Calculated properties

| Crystal | Symmetry | Theory | Remark | Result |
|---|---|---|---|---|
| Br₁₂Ir₂KNa₂Rb₃ | Cm, #8 | MACE-MPA-0 (machine-learned potential) | - | volume of the conventional unit cell 1463 Å³; number of formula units Z 2; volume per atom 36.59 Å³ |
| cesium dichloroiodate (CsICl₂) | P6₃/mmc, #194 | r²SCANh+SOC | - | unit cell volume (Z = 2) 427.1 Å³ |
| Cu3CoPtNi | P4mm | AM05 | - | cell volume V 70.35 Å³; number of formula units Z 1 |
| AlBaGa₂Zn | I4̄m2, #119 | optPBE-vdW | - | cell volume (10 atoms) 229.3 Å³ |
| CoNi₂PtTi₂Zn₂ | C222, #21 | HSE06 | - | volume of the conventional unit cell (Z = 2) 205.6 Å³; volume per atom 12.85 Å³ |
| D024 Pd₃Ti | - | MACE-MPA-0 (a learned potential that was trained on PBE), at its own relaxed structure and not DFT's | - | unit-cell volume (16 atoms) 242.6 Å³; volume per atom 15.16 Å³ |
| Cs3NbO4 | Imm2 | r2SCAN | - | unit cell volume 418.8 Å³; number of atoms in the cell 16; volume per atom 26.18 Å³ |
| copper(II) metavanadate (CuV₂O₆) | I4₁22, #98 | r2SCAN | - | conventional cell volume (36 atoms) 1199 Å³; volume per atom 33.31 Å³ |
| GaNi₃Sb | P6̄m2, #187 | r2SCAN | - | cell volume 69.30 Å³; number of formula units Z 1 |
| B₆MgTi₂ | P6/mmm, #191 | r2SCAN | - | volume of the unit cell 78.99 Å³; number of formula units Z 1; volume per atom 8.777 Å³ |
| Ca4Au5Ge3 | Cm | r2SCAN | - | cell volume 512.9 Å³; number of formula units Z 2 |
| CdNiPt₄ | P4/mmm, #123 | LDA | - | unit cell volume (Z = 1) 86.52 Å³ |
| Ag₂AuPt | P4/mmm, #123 | HSE12 | - | conventional cell volume 67.33 Å³; number of atoms in the cell 4 |
| HfTeH2 | R-3m | PET-OMAD-S+D3(BJ) (machine-learned potential) | - | volume of the unit cell (hexagonal axes) 314.1 Å³; number of atoms in the cell 24; volume per atom 13.09 Å³ |
| Ag₇Al₂AuSb | Cm, #8 | MACE-MPA-0 (machine-learned potential) | - | cell volume (22 atoms) 399.6 Å³ |
| PbSb₂Te₄ | I4̄m2, #119 | PET-OMat-S (machine-learned potential) | - | volume of the unit cell 496.7 Å³; number of formula units Z 2 |
| Ca3BiO6 | R-3 | PBEsol | - | cell volume V (hexagonal axes) 440.3 Å³; number of atoms in the cell 30 |
| Y2C3Se | C2/m | r2SCAN | - | cell volume (Z = 2) 217.3 Å³ |
| Ge₂O₇Sn₂ | P1̄, #2 | r2SCAN | - | cell volume V 599.7 Å³; number of formula units Z 4 |
| gallium monobromide (GaBr) | Cmcm, #63 | PET-MAD-S 1.6+D3(BJ) (machine-learned potential) | doubtful: it relaxed to a cell whose proportions differ from the given one's by over 8% | conventional cell volume 232.3 Å³; number of atoms in the cell 8 |
| Ge₂PdPt₃ | Pmc2₁, #26 | PBEsol | - | conventional cell volume (Z = 2) 183.2 Å³ |
| C₄NbW₂Zr | P2/m, #10 | MACE-MPA-0 (machine-learned potential) | - | volume of the conventional unit cell 89.75 Å³; number of formula units Z 1; volume per atom 11.22 Å³ |
| Ca3CdO4 | P4/mmm | PBEsol | - | volume of the conventional unit cell 106.8 Å³; number of atoms in the cell 8; volume per atom 13.35 Å³ |
| BeLiP | P4/nmm, #129 | PBE | - | unit cell volume 77.90 Å³; number of atoms in the cell 6 |